First-principles data

With PBEsol+SOC, we obtain for W3Pd2 (I4/mmm) a unit-cell volume of 150.8 Å³ and a number of formula units Z of 2.

Calculations on YInAl2O6 (R32, #155) with r2SCAN meta-GGA yield a unit-cell volume (hexagonal axes) of 301.9 Å³ and a number of formula units Z of 3.

With r2SCAN meta-GGA, we obtain for Ba2P7Br (P2_1/m, #11) a unit-cell volume of 525.6 Å³ and a number of formula units Z of 2.

With r2SCAN+U, we obtain for Li4Ni3Cr3Te2O16 (Cm, #8) a unit-cell volume of 565.0 Å³ and a number of formula units Z of 2.

With r2SCAN+rVV10, we obtain for RbKNb2Te4 (P-3m1, #164) a unit-cell volume of 227.9 Å³, a number of formula units Z of 1 and a volume per atom of 28.49 Å³.

With DFT-LDA, we obtain for Na2Ge2Cl3Br3 (P-4m2) a unit-cell volume of 280.9 Å³, a number of atoms in the cell of 10 and a volume per atom of 28.09 Å³.

Calculations on Li5In4 (P-3m1) with DFT (PBEsol) yield a unit-cell volume of 169.0 Å³, a number of formula units Z of 1 and a volume per atom of 18.78 Å³.

Calculations on Cs2GeCl2Br2 (I4/mmm, #139) with mBEEF yield a unit-cell volume of 525.7 Å³ and a number of atoms in the cell of 14.

With r2SCAN meta-GGA, we obtain for Rb3Au7 (Cmmm) a unit-cell volume of 551.2 Å³ and a number of atoms in the cell of 20.

Calculations on In2SbBi (P4mm, #99) with PBE+D3(BJ) yield a unit-cell volume of 113.9 Å³ and a number of atoms in the cell of 4.

With DFT (PBEsol), we obtain for PdPt6Ga2 (P6_3/mcm, #193) a unit-cell volume (18 atoms) of 265.7 Å³ and a volume per atom of 14.76 Å³.

With EAM (force field), we obtain for NiCu4 (R-3m, #166) a unit-cell volume (hexagonal axes) of 174.6 Å³, a number of atoms in the cell of 15 and a volume per atom of 11.64 Å³.

With r2SCAN+rVV10, we obtain for C19H15N3O2 (P-1, #2) a unit-cell volume (Z = 2) of 735.5 Å³ and a volume per atom of 9.430 Å³.

With PET-OMAD-S (machine-learned potential), we obtain for Rb2ClBr (P4/mmm, #123) a unit-cell volume of 126.3 Å³, a number of formula units Z of 1 and a volume per atom of 31.56 Å³.

With r2SCAN+rVV10, we obtain for Na2ZnSiSe4 (I-42m, #121) a unit-cell volume (Z = 2) of 354.7 Å³.

Calculations on Co3ZnCr2O8 (C2) with PBE+U yield a unit-cell volume of 299.6 Å³ and a number of formula units Z of 2.

With DFT (PBEsol), we obtain for Ca2GeSiN4 (I-4, #82) a unit-cell volume of 198.9 Å³ and a number of formula units Z of 2.

With HSE06 hybrid DFT, we obtain for CdZn4Se4Te (R3m) a unit-cell volume (hexagonal axes) of 761.0 Å³, a number of formula units Z of 3 and a volume per atom of 25.37 Å³.

With MACE-MPA-0 (machine-learned potential), we obtain for Ca2YS3 (P-3m1, #164) a unit-cell volume of 134.9 Å³, a number of formula units Z of 1 and a volume per atom of 22.49 Å³.

Calculations on SrHfRu2Si2 (P4mm) with DFT (PBE) yield a unit-cell volume of 123.6 Å³ and a number of atoms in the cell of 6.

With PET-OMAD-S (machine-learned potential), we obtain for Mg4Hg3O7 (I4/mmm) a unit-cell volume of 333.0 Å³ and a number of atoms in the cell of 28.

Calculations on RbLiPbF6 (P312, #149) with r2SCAN meta-GGA yield a unit-cell volume (Z = 1) of 157.3 Å³.

Calculations on NdGaO3 (Pnma) with r2SCAN meta-GGA yield a unit-cell volume (Z = 4) of 231.4 Å³ and a volume per atom of 11.57 Å³.

With r2SCAN+rVV10, we obtain for TaReO6 (C2, #5) a unit-cell volume of 211.5 Å³, a number of formula units Z of 2 and a volume per atom of 13.22 Å³.